First-principles data

Q: What does AM05 give for NbMoW12Al2 in No. 12 (remark: doubtful: it includes the strain energy of another functional's geometry)?
A: The ΔH_mix relative to MoW6Al (R-3m) and NbW6Al (R-3m) is -0.023 meV atom⁻¹.